{"formula": "I4/mmm ZrAl3(001) on I-42m Cu2CdSnS4(001)", "xc": "r²SCAN+rVV10", "closest atomic contact across the interface [Å]": 2.61, "interfacial dipole energy [eV]": -0.15}
{"formula": "V6CrGe", "sg": "Pm-3", "case": "P = 9 GPa", "xc": "GGA-PBEsol", "average volume per atom [Å³/atom]": 12.2}
{"formula": "Ti4CrCo10Ge5", "sg": "R-3m", "xc": "r²SCAN", "number of 4s electrons per germanium atom in filled states": 1.4, "occupied Ge 4s band center relative to the Fermi level [eV]": -10.22, "number of 4p electrons per germanium atom in filled states": 3.3, "occupied Ge 4p band center relative to the Fermi level [eV]": -4.57}
{"formula": "HoFe2B2", "sg": "I4/mmm", "xc": "r²SCAN", "formation energy [eV per atom]": -0.37}
{"formula": "ZnIn2SeS3", "sg": "P1", "xc": "r²SCAN+rVV10 and r²SCAN", "electron polaron coupling constant α": 0.560, "electron polaron binding energy [meV]": 19, "effective mass of the electron polaron [m_0]": 0.21, "Fröhlich electron-phonon coupling parameter for holes": 1.07, "polaron binding energy Ep (holes) [meV]": 35, "mean longitudinal optical phonon energy [meV]": 33}
{"formula": "zinc blende Si0.5Ge0.5", "case": "Ga–F defect pair (Ga_Si–F_i), alloy with ordered site occupancy", "xc": "HSE", "remark": "Ga_Si–F_i can rearrange into a lower defect; F_i can rearrange into a lower defect", "association energy (Fermi level at the conduction band minimum, energy released on pairing) [eV]": -0.36}
{"formula": "Ni2Co(PO4)2", "sg": "P2_1", "xc": "r²SCAN+U", "formation energy [eV per atom]": -2.01}
{"formula": "La2PdCu3As4", "sg": "P-4m2", "xc": "r²SCAN", "N_5d(EF) of La in states/(eV·La atom)": 0.21, "N_4f(EF) of La in states/(eV·La atom)": 0.094, "N_4d(EF) of Pd in states/(eV·Pd atom)": 0.25, "N_3d(EF) of Cu in states/(eV·Cu atom)": 0.12, "N_4s(EF) of As in states/(eV·As atom)": 0.024, "N_4p(EF) of As in states/(eV·As atom)": 0.34}
{"formula": "Y3RhPt2Zn2In", "sg": "Amm2", "xc": "r²SCAN", "bulk modulus B0 [GPa]": 108}
{"formula": "NaBiZn2F8", "sg": "Cmmm", "xc": "HSE", "computed band gap Eg [eV]": 5.84}
{"formula": "SrMn4O8", "sg": "C2/m", "case": "at 600 kelvin", "xc": "r²SCAN+U", "single-grain lattice thermal conductivity κl (a axis, 100 nm grain) [W/mK]": 3.8, "κL ∥ b (within one 100 nm grain) [W/mK]": 8.3, "grain-interior phonon thermal conductivity parallel to c at 100 nm grain size [W/mK]": 2.6}
{"formula": "Ba2CoUO6", "sg": "Fm-3m", "xc": "r²SCAN+U", "energy above the convex hull [meV/atom]": 0.0, "ρ_calc [g cm⁻³]": 7.50}
{"formula": "Zn3(AsO4)2 (zinc arsenate)", "sg": "P2_1/c", "case": "As self-interstitial (As_i)", "xc": "HSE", "remark": "further charges may be stable", "charge-state transition level (3+/+) referenced to the VBM [eV]": 3.11, "charge-state transition level (3+/+) under the CBM [eV]": 1.27, "charge-state transition level (+/0) referenced to the VBM [eV]": 4.33, "charge-state transition level (+/0) under the CBM [eV]": 0.05}
{"formula": "RaCoF6", "sg": "P-1", "xc": "HSE", "largest absolute integrated magnetization in any Co atomic sphere [μ_B]": 0.93}
{"formula": "TmFe6Ga6", "sg": "Immm", "xc": "r²SCAN", "remark": "metallic, and in good metals electrons carry most of the heat", "K/μ": 1.79, "longitudinal speed of sound [km s⁻¹]": 5.21, "transverse speed of sound [km s⁻¹]": 2.95, "mean sound velocity vm [km s⁻¹]": 3.28, "Debye temperature (ΘD) [K]": 404, "κph,min [W/mK]": 1.1}
{"formula": "ScPd2Sb", "sg": "Pmmn", "xc": "HSE", "computed band gap Eg [eV]": 0.00}
{"formula": "Ba3Hf2S7", "sg": "I4/mmm", "case": "conduction-band electrons", "xc": "r²SCAN+SOC", "remark": "The undoped crystal's own electrons and holes change the coefficient by 10 μV/K or more up to 10¹⁸ per cm³ at 900 K, and the second set's often at heavier doping and lower temperature too. Those values hang on the gap, and on giving electrons and holes the same relaxation time. r2SCAN usually makes a gap too narrow. HSE06 gives these bands a gap of 1.49 eV", "thermoelectric power at 600 K and a carrier density of 1e+18 cm⁻³ [μV/K]": -505, "thermoelectric power at 600 K and a carrier density of 1e+19 cm⁻³ [μV/K]": -309, "thermoelectric power at 600 K and a carrier density of 1e+20 cm⁻³ [μV/K]": -130}
{"formula": "Zn2Sn2Sb3P", "sg": "C2", "xc": "r²SCAN+SOC", "remark": "The undoped crystal's own electrons and holes change the coefficient by 10 μV/K or more up to 10¹⁹ per cm³ at 600 K and up to 10¹⁹ at 900 K, and the second set's often at heavier doping and lower temperature too. Those values, of which some even have their sign reversed, hang on the gap, and on giving electrons and holes the same relaxation time. r2SCAN usually makes a gap too narrow. HSE06 gives these bands a gap of 0.55 eV", "undoped thermopower S at 600 K with relaxation time inversely proportional to the DOS [μV/K]": -102, "undoped thermopower S at 900 K with relaxation time inversely proportional to the DOS [μV/K]": -83}
{"formula": "SrHfSn2O6", "sg": "F-43m", "xc": "HSE", "ρ_calc [g cm⁻³]": 7.306, "mean distance to the closest neighbouring atom [Å]": 2.205, "unit cell dimension a [Å]": 8.169, "d_avg (Sn site to first-shell neighbours) [Å]": 2.602}
{"formula": "RbCuTe2(113) surface", "sg": "P4/nmm", "xc": "r²SCAN+rVV10", "workfunction [eV]": 3.71}
{"formula": "BaNd2S4", "sg": "Pnma", "xc": "r²SCAN+rVV10", "principal component of the electric field gradient at the barium site [×10²¹ V/m²]": -4.19, "(Vxx − Vyy)/Vzz at the Ba site": 0.61, "Ba quadrupolar coupling magnitude [MHz]": 23.9, "highest ν_NQR(Ba) [MHz]": 12.7}
{"formula": "DyMoO4Cl", "sg": "C2/m", "xc": "r²SCAN", "remark": "4f levels left out", "energy above the convex hull [meV/atom]": 0.0, "ρ_calc [g cm⁻³]": 4.94}
{"formula": "LaAgSeTe", "sg": "P2_1/c", "xc": "GGA-PBEsol", "computed largest energy gap near the Fermi level [eV]": 0.539, "computed highest occupied to lowest unoccupied eigenvalue gap [eV]": 0.539}
{"formula": "TiFeSb", "sg": "P4/nmm", "xc": "r²SCAN", "computed band gap Eg [eV]": 0.00}